{"compound": "GaBeCuSe₃", "space_group": "Cm, No. 8", "system": "Si_Ga", "method": "hybrid DFT (HSE06)", "remark": "further charges may be stable", "transition level (-/+) above Ev [eV]": 1.37, "transition level (-/+) below Ec [eV]": 0.43}
{"compound": "β-Ga2O3", "space_group": "C2/m", "system": "F on O's site next to a vacancy of Ga", "method": "hybrid DFT (HSE06)", "donor level (0/+) above Ev [eV]": 0.99, "donor ionization energy (0/+) [eV]": 3.20, "acceptor ionization energy (-/0) [eV]": 1.19, "acceptor level (-/0) below Ec [eV]": 2.99, "double acceptor level (2-/-) above Ev [eV]": 2.08, "double acceptor level (2-/-) below Ec [eV]": 2.10}
{"compound": "ZrSi2O6", "space_group": "C2/c", "system": "interstitial H", "method": "hybrid DFT (HSE06)", "transition level (-/+) above Ev [eV]": 4.85, "transition level (-/+) below Ec [eV]": 1.93}
{"compound": "Hf₃Lu₄O₁₂", "space_group": "P1̄, No. 2", "system": "Hfᵢ", "method": "DD-RSH-CAM", "transition level (3+/4+) above Ev [eV]": 4.91, "transition level (3+/4+) below Ec [eV]": 2.53, "triple donor level (2+/3+) above Ev [eV]": 4.98, "triple donor level (2+/3+) below Ec [eV]": 2.46, "double donor level (+/2+) above Ev [eV]": 5.82, "double donor level (+/2+) below Ec [eV]": 1.62}
{"compound": "AgAcCaTe₃", "space_group": "P2₁/m, No. 11", "system": "Ca_Ag", "method": "r2SCAN+rVV10 with HSE06 band edges", "donor level (0/+) above Ev [eV]": 1.45, "donor ionization energy (0/+) [eV]": 0.03}
{"compound": "Zn₂TeSe", "space_group": "Cm, No. 8", "system": "Li_Zn, crystallographic site 2a located at 0.75, 0, 0.22", "method": "r2SCAN+rVV10 with HSE06 band edges", "acceptor ionization energy (-/0) [eV]": 0.05, "acceptor level (-/0) below Ec [eV]": 2.05}
{"compound": "InGaZnO4", "space_group": "P2/m", "system": "Si on Ga's site next to interstitial F, an ordered alloy", "method": "PBE0", "remark": "Si_Ga–F_i(0) can rearrange into a lower defect; Si_Ga–F_i can rearrange into a lower defect", "donor level (0/+) above Ev [eV]": 0.94}
{"compound": "WIn₆O₁₂", "space_group": "R3̄, No. 148", "system": "W_In", "method": "hybrid DFT (HSE06)", "remark": "further charges may be stable", "triple donor level (2+/3+) above Ev [eV]": 2.94, "triple donor level (2+/3+) below Ec [eV]": 0.82}
{"compound": "olivine-type Al₂MgS₄", "system": "Mg_Al, crystallographic site 4a located at 0, 0, 0", "method": "r2SCAN with HSE06 band edges", "remark": "further charges may be stable", "acceptor ionization energy (-/0) [eV]": 0.77, "acceptor level (-/0) below Ec [eV]": 3.29}
{"compound": "CdMgO₂", "space_group": "R3m, No. 160", "system": "F_O, crystallographic site 3a located at 0, 0, 0.89", "method": "r2SCAN with HSE06 band edges", "donor level (0/+) above Ev [eV]": 2.12, "donor ionization energy (0/+) [eV]": 0.06}
{"compound": "AgSnO(PO4)", "space_group": "C2/c", "system": "O vacancy, site 8f at 0.18 0.42 0.9", "method": "r2SCAN with HSE06 band edges", "remark": "further charges may be stable", "transition level (0/2+) above Ev [eV]": 1.81, "transition level (0/2+) below Ec [eV]": 1.38, "transition level (2-/0) above Ev [eV]": 3.11, "transition level (2-/0) below Ec [eV]": 0.08}
{"compound": "CdMgTe₂", "space_group": "Pmn2₁, No. 31", "system": "V_Te, crystallographic site 2a located at 0, 0.41, 0.88", "method": "hybrid DFT (HSE06)", "remark": "further charges may be stable", "transition level (0/2+) above Ev [eV]": 1.16, "transition level (0/2+) below Ec [eV]": 1.19, "transition level (2-/0) above Ev [eV]": 2.10, "transition level (2-/0) below Ec [eV]": 0.25}
{"compound": "ScSbSe₃", "space_group": "P2₁/m, No. 11", "system": "Mg_Sc", "method": "hybrid DFT (HSE06)", "acceptor ionization energy (-/0) [eV]": 0.03, "acceptor level (-/0) below Ec [eV]": 1.10}
{"compound": "Al₂Mg₂S₅", "space_group": "P3̄m1, No. 164", "system": "V_Mg", "method": "hybrid DFT (HSE06)", "transition level (2-/0) above Ev [eV]": 1.04, "transition level (2-/0) below Ec [eV]": 1.89}
{"compound": "ZrInCuSe₃", "space_group": "Cmcm, No. 63", "system": "N_Se, Wyckoff position 8f (0, 0.37, 0.05)", "method": "DD-RSH-CAM", "acceptor ionization energy (-/0) [eV]": 0.00, "acceptor level (-/0) below Ec [eV]": 0.70}
{"compound": "rutile GeO₂", "space_group": "P4₂/mnm, No. 136", "system": "N_O-N_O", "method": "hybrid DFT (HSE06)", "triple donor level (2+/3+) above Ev [eV]": 0.99, "triple donor level (2+/3+) below Ec [eV]": 2.75, "transition level (0/2+) above Ev [eV]": 1.45, "transition level (0/2+) below Ec [eV]": 2.29, "acceptor ionization energy (-/0) [eV]": 2.15, "acceptor level (-/0) below Ec [eV]": 1.59}
{"compound": "In3GaO6", "space_group": "R-3", "system": "Ce on In's site", "method": "r2SCAN with HSE06 band edges", "remark": "further charges may be stable", "donor level (0/+) above Ev [eV]": 2.08, "donor ionization energy (0/+) [eV]": 0.91}
{"compound": "Mg₂Ge₃O₈", "space_group": "C2/m, No. 12", "system": "Li_Mg", "method": "r2SCAN with HSE06 band edges", "remark": "further charges may be stable", "acceptor ionization energy (-/0) [eV]": 1.67, "acceptor level (-/0) below Ec [eV]": 3.65}
{"compound": "InMg₂AgSe₄", "space_group": "Cm, No. 8", "system": "Hᵢ", "method": "hybrid DFT (HSE06)", "donor level (0/+) above Ev [eV]": 1.13, "donor ionization energy (0/+) [eV]": 0.03}
{"compound": "BiTeO₄", "space_group": "C2, No. 5", "system": "N_O, 4c site (0.1, 0.3, 0.36)", "method": "hybrid DFT (HSE06)", "donor level (0/+) above Ev [eV]": 1.06, "donor ionization energy (0/+) [eV]": 2.69, "acceptor ionization energy (-/0) [eV]": 1.30, "acceptor level (-/0) below Ec [eV]": 2.45}
{"compound": "InS", "space_group": "R3m, No. 160", "system": "F_S, crystallographic site 3a located at 0, 0, 0.29", "method": "r2SCAN+rVV10 with HSE06 band edges", "remark": "further charges may be stable", "transition level (-/+) above Ev [eV]": 1.21, "transition level (-/+) below Ec [eV]": 0.44}
{"compound": "YCaLiBr₆", "space_group": "P3̄1c, No. 163", "system": "Brᵢ", "method": "r2SCAN+rVV10 with HSE06 band edges", "acceptor ionization energy (-/0) [eV]": 2.06, "acceptor level (-/0) below Ec [eV]": 3.15}
{"compound": "m-HfO₂", "system": "Ba_Hf-Ca_Hf", "method": "PBE0", "remark": "the host may rearrange around Ba_Hf–Ca_Hf(0); the host may rearrange around Ba_Hf–Ca_Hf(-2)", "transition level (2-/0) above Ev [eV]": 1.95}
{"compound": "Na₂LuMoO₈P", "space_group": "Ibca, No. 73", "system": "Lu_Na", "method": "r2SCAN with HSE06 band edges", "remark": "further charges may be stable", "double donor level (+/2+) above Ev [eV]": 4.27, "double donor level (+/2+) below Ec [eV]": 1.44, "donor level (0/+) above Ev [eV]": 4.84, "donor ionization energy (0/+) [eV]": 0.87}
{"compound": "LiTbSe2", "space_group": "R-3m", "system": "Zr on Tb's site", "method": "DD-RSH-CAM", "remark": "further charges may be stable; 4f levels left out", "donor level (0/+) above Ev [eV]": 2.28, "donor ionization energy (0/+) [eV]": 0.38}
{"compound": "amorphous AlN (atomic ratio Al:N = 50:50)", "system": "O_N, avg. over sites", "method": "DFT (r2SCAN)", "remark": "the same calculation in HSE06 failed its lab check in oxides; a learned potential made the glass", "donor level (0/+) above Ev [eV]": 2.29, "acceptor ionization energy (-/0) [eV]": 2.32, "transition level (-/+) above Ev [eV]": 2.30}
{"compound": "Ge₂SiAs₃", "space_group": "C2/m, No. 12", "system": "S_As, 4i site at (0.34, 0, 0.33)", "method": "DD-RSH-CAM", "donor level (0/+) above Ev [eV]": 1.07, "donor ionization energy (0/+) [eV]": 0.04}
{"compound": "Ba₄NaSb₃O₁₂", "space_group": "Im3̄m, No. 229", "system": "N_O, Wyckoff 12d, x = 0.25, y = 0, z = 0.5", "method": "r2SCAN with HSE06 band edges", "donor level (0/+) above Ev [eV]": 1.30, "donor ionization energy (0/+) [eV]": 2.28, "acceptor ionization energy (-/0) [eV]": 2.00, "acceptor level (-/0) below Ec [eV]": 1.58}
{"compound": "cubic spinel Al₂ZnS₄", "system": "S_Zn", "method": "r2SCAN with HSE06 band edges", "double acceptor level (2-/-) above Ev [eV]": 2.56, "double acceptor level (2-/-) below Ec [eV]": 0.87}
{"compound": "Sn₃Ba₄O₁₀", "space_group": "I4/mmm, No. 139", "system": "Sn_Ba, 4e (0, 0, 0.3)", "method": "DD-RSH-CAM", "remark": "further charges may be stable", "transition level (0/2+) above Ev [eV]": 2.93, "transition level (0/2+) below Ec [eV]": 1.48}
{"compound": "W₂Sr₃O₉", "space_group": "C2/c, No. 15", "system": "F_O, Wyckoff position 8f (0.12, 0.48, 0.91)", "method": "r2SCAN with HSE06 band edges", "remark": "further charges may be stable", "donor level (0/+) above Ev [eV]": 3.57, "donor ionization energy (0/+) [eV]": 0.73}
{"compound": "pyrochlore Sc₂Si₂O₇", "system": "Sc_Si", "method": "hybrid DFT (HSE06)", "remark": "further charges may be stable", "acceptor ionization energy (-/0) [eV]": 0.75, "acceptor level (-/0) below Ec [eV]": 4.92}